Computed values

Formula, Case, Method, Average linear thermal expansion coefficient at 300 K [ppm/°C], Grüneisen constant γ at 300 K, Heat capacity at 300 K under constant pressure [J/(mol K)], 298.15 K entropy [J/(mol K)], observed
cubic zirconium monocarbide (ZrC), at 6 GPa, PBEsol, 4.703, 1.488, 37.22, 31.68, "ZrC (Fm-3m) at ambient pressure: heat capacity = 37.9 J/(mol K) (298 K), standard entropy = 7.96 cal/(mol K) (single crystal, 298.15 K); ZrC (fcc, Fm-3m) at ambient pressure: linear thermal expansion coefficient = 6.7 10⁻⁶/K"